{"compound": "monoclinic Mg₄SSe₂Te", "space_group": "C2, #5", "method": "hybrid DFT (HSE06)", "cell volume V [Å³]": 1293, "number of formula units Z": 6, "volume per atom [Å³]": 26.93}
{"compound": "rhombohedral Co₁₂Zn₃GaN₃", "space_group": "R3̄m, #166", "method": "DFT (r2SCAN)", "unit cell volume (hexagonal axes, Z = 3) [Å³]": 600.8, "volume per atom [Å³]": 10.54}
{"compound": "monoclinic FeNi₂C", "space_group": "Cc, #9", "method": "DFT (PBEsol)", "cell volume V [Å³]": 153.5, "number of atoms in the cell": 16}
{"compound": "fluorite-type PtAl₂", "method": "MEAM (force field)", "unit cell volume [Å³]": 211.4, "number of formula units Z": 4}
{"compound": "orthorhombic AsSeS", "space_group": "Fdd2, #43", "method": "DFT (r2SCAN)", "conventional cell volume [Å³]": 1662, "number of atoms in the cell": 48}
{"compound": "orthorhombic ZrSnTe₄", "space_group": "Cmc2₁, #36", "method": "r2SCAN+rVV10", "volume of the unit cell (24 atoms) [Å³]": 771.6}
{"compound": "hexagonal CoNi", "space_group": "P6̄m2, #187", "method": "DFT (r2SCAN)", "unit cell volume (2 atoms) [Å³]": 21.18}
{"compound": "sphalerite ZnSe", "method": "DFT (PBE)", "volume of the conventional unit cell (8 atoms) [Å³]": 187.8}